{"compound": "(110) Hf2TaC3 surface", "space_group": "I4/mmm", "method": "DFT (r2SCAN)", "WF [eV]": 3.50}
{"compound": "(010) Mg2CdIn5 surface", "space_group": "Pbam", "method": "DFT (r2SCAN)", "WF [eV]": 3.90}
{"compound": "Sc3Ni4Ge4", "space_group": "Immm", "system": "(121) surface, ending in Ni over Ge", "method": "DFT (r2SCAN)", "WF [eV]": 4.24}
{"compound": "(110) La2PS surface", "space_group": "P4/mmm", "system": "terminated by La2PS over La2PS", "method": "r2SCAN+rVV10", "WF [eV]": 2.59}
{"compound": "(011) TaW3 surface", "space_group": "Immm", "system": "terminated by W over Ta", "method": "DFT (r2SCAN)", "WF [eV]": 4.08}
{"compound": "VSn2Se6", "space_group": "C2/m", "system": "freestanding sheet, 2 layers thick", "method": "BEEF-vdW", "WF [eV]": 5.87}
{"compound": "(110) Y3Cu surface", "space_group": "P4/mmm", "system": "12.2 Å slab", "method": "hybrid DFT (HSE06)", "WF [eV]": 2.85}
{"compound": "Fe2Co3", "system": "slab cut parallel to the (0001) plane, approx. thickness: 10 Å, orientation: {111} (parent cubic basis), substitution: Mn for outermost Fe", "method": "DFT-PBEsol", "remark": "doubtful", "WF [eV]": 5.42}
{"compound": "Zr4CuAl", "space_group": "I422", "system": "(310) surface", "method": "DFT (r2SCAN)", "WF [eV]": 3.85}
{"compound": "Y2Pt6Al", "system": "slab cut parallel to the (001) plane, ≈12-Å-thick layer with the outermost Pt substituted by Au, indices in the ordered crystal's lattice basis", "method": "hybrid DFT (HSE06)", "WF [eV]": 4.59}
{"compound": "(114) Zr12AgAl3 surface", "space_group": "P4/mmm", "method": "DFT (r2SCAN)", "WF [eV]": 4.04}
{"compound": "Ca2Pd3", "space_group": "P4/mbm", "system": "(100) surface, 14.0 Å film", "method": "DFT-PBEsol", "WF [eV]": 3.27}
{"compound": "(0001) Ti2Ge surface", "space_group": "P-62m", "system": "terminated by Ti3Ge over Ti3Ge2", "method": "DFT (r2SCAN)", "WF [eV]": 3.24}
{"compound": "(100) TiRhIrZn surface", "space_group": "F-43m", "system": "terminated by RhIr over TiZn", "method": "DFT (r2SCAN)", "WF [eV]": 4.41}
{"compound": "Mg3Nb6O11", "space_group": "P-3m1", "system": "(01-11) surface, ending in half a plane of Mg over Nb4O5", "method": "DFT (r2SCAN)", "WF [eV]": 3.18}
{"compound": "ScPdGa", "system": "slab cut parallel to the (001) plane, ca. 8 Å thick, outermost gallium exchanged for silicon", "method": "optPBE-vdW", "WF [eV]": 4.57}
{"compound": "(101) Sc4SiSe3 surface", "space_group": "I4/mmm", "system": "terminated by ScSe over ScSe and ScSi", "method": "DFT (r2SCAN)", "WF [eV]": 2.93}
{"compound": "(100) BiSn3Se6 surface", "space_group": "P2_1/m", "system": "terminated by Sn over Se, Se, Sn (out of SnSe), Se and Sn", "method": "r2SCAN+rVV10", "WF [eV]": 4.54}
{"compound": "(111) Ti6Pt7Al16 surface", "space_group": "Fm-3m", "system": "terminated by 3 Al over Al", "method": "DFT (r2SCAN)", "WF [eV]": 4.64}
{"compound": "(110) Mg3ZnAl surface", "space_group": "C2/m", "system": "8.4 Å slab", "method": "HISS", "WF [eV]": 3.52}
{"compound": "NiPt3Si4", "space_group": "P21/m", "system": "(210) surface, no spin", "method": "DFT (r2SCAN)", "WF [eV]": 5.21}
{"compound": "(110) HoNiB4 surface", "space_group": "I4/mmm", "system": "terminated by B over Ni", "method": "DFT (r2SCAN)", "WF [eV]": 5.04}
{"compound": "(10-1) Y4Ga2O surface", "space_group": "P2_1/m", "method": "DFT-PBEsol", "WF [eV]": 3.48}
{"compound": "MgScS2", "space_group": "R-3m", "system": "(10-17) surface", "method": "DFT (r2SCAN)", "WF [eV]": 3.22}
{"compound": "(110) low-temperature Mn4Al11 surface", "method": "DFT (r2SCAN)", "WF [eV]": 4.02}
{"compound": "(110) Li4(O2)3 surface", "space_group": "Cc", "system": "terminated by LiO over O, O and Li", "method": "DFT (r2SCAN)", "WF [eV]": 5.10}
{"compound": "Ni5GeAs2", "system": "(001) film, about 11 Å thick (on the ordered crystal's own axes), with Bi for the outermost As", "method": "DFT (r2SCAN)", "WF [eV]": 4.11}
{"compound": "(110) Fe5Co2Pt2Ni surface", "space_group": "P4mm", "system": "7.6 Å slab", "method": "DFT-PBEsol", "WF [eV]": 4.98}
{"compound": "PrCu3Ru4O12", "space_group": "Im-3", "system": "(100) surface, ending in 2 O over 2 O and 4 Ru", "method": "DFT (r2SCAN)", "WF [eV]": 4.80}
{"compound": "(310) Ni5Pd7 surface", "space_group": "C2/m", "method": "DFT (r2SCAN)", "WF [eV]": 4.84}
{"compound": "Ba2MnZn2Sb2O2", "space_group": "I4/mmm", "system": "(103) surface", "method": "DFT (r2SCAN)", "WF [eV]": 2.66}
{"compound": "Ni2VGa", "space_group": "Fm-3m", "system": "(331) surface, no spin", "method": "DFT (r2SCAN)", "WF [eV]": 4.82}